Calculated properties

Calculations on ordered CaIn0.8Al0.2 (space group P4/mmm) with DFT-r2SCAN yield an energy above hull of 32 meV/atom, a cohesive energy of 2.86 eV/atom, a states at Fermi level of 0.43 per eV per atom, an unenhanced Sommerfeld coefficient of 2.04 mJ/(mol K²) and a density of 4.11 g/cm³. With DFT-r2SCAN, we obtain for TiSnAs (space group P4/nmm) an energy above hull of 142 meV/atom, a cohesive energy of 4.17 eV/atom, a states at Fermi level of 0.58 per eV per atom, an unenhanced Sommerfeld coefficient of 4.11 mJ/(mol K²), a density of 6.38 g/cm³ and a formation energy with spin-orbit coupling of -0.565 eV/atom. Calculations on ScZr3Al2 (space group Pnma) with DFT-r2SCAN yield an energy above hull of 85 meV/atom, a cohesive energy of 5.03 eV/atom, a states at Fermi level of 0.71 per eV per atom, an unenhanced Sommerfeld coefficient of 10.02 mJ/(mol K²) and a density of 4.94 g/cm³. Calculations on FeNi9Al2 (space group P4/mmm) with DFT-r2SCAN yield an energy above hull of 0.0 meV/atom, a cohesive energy of 4.80 eV/atom, a states at Fermi level of 0.45 per eV per atom, an unenhanced Sommerfeld coefficient of 12.8 mJ/(mol K²) and a density of 8.08 g/cm³. Calculations on SrPt2SnSb (space group P4/nmm) with DFT-r2SCAN yield an energy above hull of 27 meV/atom, a cohesive energy of 4.66 eV/atom, a states at Fermi level of 0.42 per eV per atom, an unenhanced Sommerfeld coefficient of 4.95 mJ/(mol K²), a density of 10.33 g/cm³ and a formation energy with spin-orbit coupling of -0.839 eV/atom. With DFT-r2SCAN, we obtain for VPt4 (space group I4/m) an energy above hull of 51 meV/atom, a cohesive energy of 5.87 eV/atom, a states at Fermi level of 1.11 per eV per atom, an unenhanced Sommerfeld coefficient of 13.05 mJ/(mol K²), a density of 18.61 g/cm³ and a cohesive energy with spin-orbit coupling of 5.44 eV/atom. Calculations on La4CuAu2Sb8 (space group I-42m) with r2SCAN+rVV10 yield an energy above hull of 21 meV/atom, a cohesive energy of 4.30 eV/atom, a states at Fermi level of 0.39 per eV per atom, an unenhanced Sommerfeld coefficient of 13.8 mJ/(mol K²), a density of 8.12 g/cm³ and a formation energy with spin-orbit coupling of -0.904 eV/atom. With DFT-r2SCAN, we obtain for Y3ScSn2C (space group Immm) an energy above hull of 12 meV/atom, a cohesive energy of 5.25 eV/atom, a states at Fermi level of 0.06 per eV per atom, an unenhanced Sommerfeld coefficient of 0.91 mJ/(mol K²), a density of 5.41 g/cm³ and a formation energy with spin-orbit coupling of -0.890 eV/atom. Calculations on MoPt3 (space group P4/mmm) with DFT-r2SCAN yield an energy above hull of 44 meV/atom, a cohesive energy of 5.94 eV/atom, a states at Fermi level of 0.73 per eV per atom, an unenhanced Sommerfeld coefficient of 6.88 mJ/(mol K²), a density of 18.59 g/cm³ and a formation energy with spin-orbit coupling of -0.260 eV/atom. With r2SCAN+rVV10, we obtain for PtIn2Bi2Se2 (space group C2/m) an energy above hull of 60 meV/atom, a cohesive energy of 3.56 eV/atom, a states at Fermi level of 0.34 per eV per atom, an unenhanced Sommerfeld coefficient of 5.53 mJ/(mol K²), a density of 8.96 g/cm³ and a formation energy with spin-orbit coupling of -0.428 eV/atom. Calculations on YScNi4 (space group F-43m) with DFT-r2SCAN yield an energy above hull of 13 meV/atom, a cohesive energy of 4.88 eV/atom, a states at Fermi level of 0.50 per eV per atom, an unenhanced Sommerfeld coefficient of 7.08 mJ/(mol K²) and a density of 7.17 g/cm³. With DFT-r2SCAN, we obtain for Sc6SiSe5 (space group C2/m) an energy above hull of 0.0 meV/atom, a cohesive energy of 5.16 eV/atom, a states at Fermi level of 0.50 per eV per atom, an unenhanced Sommerfeld coefficient of 14.3 mJ/(mol K²) and a density of 4.67 g/cm³. With DFT-r2SCAN, we obtain for BaPt2SnSb (space group P21/m) an energy above hull of 3 meV/atom, a cohesive energy of 4.74 eV/atom, a states at Fermi level of 0.45 per eV per atom, an unenhanced Sommerfeld coefficient of 5.35 mJ/(mol K²), a density of 10.55 g/cm³ and a formation energy with spin-orbit coupling of -0.866 eV/atom. Calculations on MgAgSn (space group I4/mmm) with DFT-r2SCAN yield an energy above hull of 81 meV/atom, a cohesive energy of 2.69 eV/atom, a states at Fermi level of 0.32 per eV per atom, an unenhanced Sommerfeld coefficient of 2.28 mJ/(mol K²), a density of 6.41 g/cm³ and a formation energy with spin-orbit coupling of -0.072 eV/atom. With DFT-r2SCAN, we obtain for CaRh3Ge7 (space group R-3c) an energy above hull of 33 meV/atom, a cohesive energy of 4.60 eV/atom, a states at Fermi level of 0.25 per eV per atom, an unenhanced Sommerfeld coefficient of 6.5 mJ/(mol K²) and a density of 7.69 g/cm³. Calculations on Rh3Sn4 (space group C2/m) with DFT-r2SCAN yield an energy above hull of 46 meV/atom, a cohesive energy of 4.61 eV/atom, a states at Fermi level of 0.45 per eV per atom, an unenhanced Sommerfeld coefficient of 7.42 mJ/(mol K²), a density of 9.31 g/cm³ and a formation energy with spin-orbit coupling of -0.407 eV/atom. Calculations on Sr2RhIrO6 (space group C2/m) with DFT-r2SCAN yield an energy above hull of 0.0 meV/atom, a cohesive energy of 5.18 eV/atom, a states at Fermi level of 0.21 per eV per atom, an unenhanced Sommerfeld coefficient of 4.9 mJ/(mol K²), a density of 7.70 g/cm³ and a formation energy with spin-orbit coupling of -1.869 eV/atom. With DFT-r2SCAN, we obtain for Rh3CuB2 (space group Ibam) an energy above hull of 31 meV/atom, a cohesive energy of 5.72 eV/atom, a states at Fermi level of 0.44 per eV per atom, an unenhanced Sommerfeld coefficient of 6.30 mJ/(mol K²) and a density of 9.51 g/cm³. With DFT-r2SCAN, we obtain for Heusler ErPd2Sn (remark: 4f levels left out) an energy above hull of 0.0 meV/atom, a states at Fermi level of 0.43 per eV per atom, an unenhanced Sommerfeld coefficient of 4.04 mJ/(mol K²), a density of 11.02 g/cm³ and a formation energy with spin-orbit coupling of -0.918 eV/atom. With DFT-r2SCAN, we obtain for LaAuIn5 (space group P4/mmm) an energy above hull of 28 meV/atom, a cohesive energy of 3.21 eV/atom, a states at Fermi level of 0.40 per eV per atom, an unenhanced Sommerfeld coefficient of 6.58 mJ/(mol K²), a density of 8.43 g/cm³ and a formation energy with spin-orbit coupling of -0.457 eV/atom. Calculations on ScMgAu2Ga2 (space group P-3m1) with DFT-r2SCAN yield an energy above hull of 2 meV/atom, a cohesive energy of 3.67 eV/atom, a states at Fermi level of 0.36 per eV per atom, an unenhanced Sommerfeld coefficient of 5.10 mJ/(mol K²), a density of 9.30 g/cm³ and a formation energy with spin-orbit coupling of -0.648 eV/atom. Calculations on Fe4Pd7Pt (space group P-1) with DFT-r2SCAN yield an energy above hull of 63 meV/atom, a cohesive energy of 4.55 eV/atom, a states at Fermi level of 0.68 per eV per atom, an unenhanced Sommerfeld coefficient of 19.3 mJ/(mol K²), a density of 11.3 g/cm³ and a formation energy with spin-orbit coupling of -0.124 eV/atom. With DFT-r2SCAN, we obtain for V2CoSi (space group Ama2) an energy above hull of 85 meV/atom, a cohesive energy of 5.09 eV/atom, a states at Fermi level of 0.72 per eV per atom, an unenhanced Sommerfeld coefficient of 6.80 mJ/(mol K²) and a density of 6.57 g/cm³. With DFT-r2SCAN, we obtain for La2NiRh2 (space group Immm) an energy above hull of 74 meV/atom, a cohesive energy of 5.27 eV/atom, a states at Fermi level of 0.49 per eV per atom, an unenhanced Sommerfeld coefficient of 5.80 mJ/(mol K²) and a density of 8.69 g/cm³. Calculations on Sc5NbN6 (space group C2/m) with DFT-r2SCAN yield an energy above hull of 23 meV/atom, a cohesive energy of 6.66 eV/atom, a states at Fermi level of 0.22 per eV per atom, an unenhanced Sommerfeld coefficient of 6.4 mJ/(mol K²) and a density of 4.99 g/cm³. With DFT-r2SCAN, we obtain for NbWIrPt (space group Pmmm) an energy above hull of 67 meV/atom, a cohesive energy of 7.27 eV/atom, a states at Fermi level of 0.44 per eV per atom, an unenhanced Sommerfeld coefficient of 4.16 mJ/(mol K²), a density of 17.82 g/cm³ and a formation energy with spin-orbit coupling of -0.464 eV/atom. Calculations on Zr6Ru5Zn (space group Immm) with DFT-r2SCAN yield an energy above hull of 36 meV/atom, a cohesive energy of 6.21 eV/atom, a states at Fermi level of 0.34 per eV per atom, an unenhanced Sommerfeld coefficient of 9.7 mJ/(mol K²) and a density of 8.83 g/cm³. Calculations on VCu5Al2 (space group P4/mmm) with DFT-r2SCAN yield an energy above hull of 65 meV/atom, a cohesive energy of 4.06 eV/atom, a states at Fermi level of 0.20 per eV per atom, an unenhanced Sommerfeld coefficient of 3.84 mJ/(mol K²) and a density of 6.95 g/cm³. Calculations on MoPd2Zn (space group P4/mmm) with DFT-r2SCAN yield an energy above hull of 96 meV/atom, a cohesive energy of 4.09 eV/atom, a states at Fermi level of 0.38 per eV per atom, an unenhanced Sommerfeld coefficient of 3.60 mJ/(mol K²) and a density of 10.75 g/cm³. With DFT-r2SCAN, we obtain for SrNiCuAl5 (space group Imm2) an energy above hull of 0.0 meV/atom, a cohesive energy of 3.96 eV/atom, a states at Fermi level of 0.26 per eV per atom, an unenhanced Sommerfeld coefficient of 4.96 mJ/(mol K²) and a density of 4.07 g/cm³. Calculations on Zn8Ga6Al (space group R-3) with DFT-r2SCAN yield an energy above hull of 130 meV/atom, a cohesive energy of 2.03 eV/atom, a states at Fermi level of 0.29 per eV per atom, an unenhanced Sommerfeld coefficient of 10.3 mJ/(mol K²) and a density of 6.37 g/cm³. Calculations on Ru5Pt (space group P-62m) with DFT-r2SCAN yield an energy above hull of 19 meV/atom, a cohesive energy of 6.19 eV/atom, a states at Fermi level of 0.73 per eV per atom, an unenhanced Sommerfeld coefficient of 10.38 mJ/(mol K²), a density of 14.09 g/cm³ and a formation energy with spin-orbit coupling of 0.006 eV/atom.